First-principles data

| compound | symmetry | system | theory | surface energy γ [J m⁻²] |
|---|---|---|---|---|
| NiPrSb(11-24) slab | P63/mmc, #194 | spin polarization neglected | DFT-r2SCAN | 1.0 |
| sudburyite (PdSb) | P63/mmc | (10-11) surface | DFT-PBEsol | 0.9 |
| CaMg4Ir | Pmma | (001) surface | DFT-r2SCAN | 0.8 |
| Sc4SbS3 | P63/mmc | (10-13) surface | DFT-r2SCAN | 0.9 |